Simulation summary

| formula | space group | case | method | remark | result |
|---|---|---|---|---|---|
| La4Si2O7S3 | I41/amd | missing S atom (VS), lattice site 4a (0 0.75 0.12), growth environment most favourable for its incorporation | r²SCAN with HSE06 band edges | further charges may be stable | energy of formation for net charge +2 with the electron chemical potential at the VBM -3.78 eV; energy of formation for net charge +1 with the electron chemical potential at the VBM -1.28 eV; energy of formation for net charge 0 with the electron chemical potential at the VBM 2.03 eV |
| calcium ferrite-type Al2MgO4 | - | Li atom occupying a Mg lattice site (LiMg), at the chemical potential limit most favorable to the defect | r²SCAN with HSE06 band edges | further charges may be stable | energy of formation for net charge 0 with the electron chemical potential at the VBM 1.47 eV; energy of formation for net charge -1 with the electron chemical potential at the VBM 2.83 eV |